Computed values

r²SCAN+U run on Li8Mn3Cr(PO4)6 (P1) finished: volumetric mass density = 2.96 g cm⁻³, decomposition energy ΔE_d (compound minus competing phases) = 34 meV atom⁻¹
r²SCAN run on BaCN2 (R-3c) finished: volumetric mass density = 3.68 g cm⁻³, decomposition energy ΔE_d (compound minus competing phases) = 53 meV atom⁻¹, cohesive energy = 5.70 eV atom⁻¹; vs expt.: BaCN2 (orthorhombic, Pn21a or Pnma): density 3.11 g/cm³ (single crystal, X-ray density, X-ray diffraction)
r²SCAN+rVV10 run on Sr2P (Cmce) (remark: elastically unstable) finished: volumetric mass density = 2.69 g cm⁻³
r²SCAN run on La3Pt2CuAu3 (P-62m) finished: volumetric mass density = 12.20 g cm⁻³, cohesive energy = 5.09 eV atom⁻¹, electronic density of states at the Fermi level N(E_F) = 0.595 per eV per atom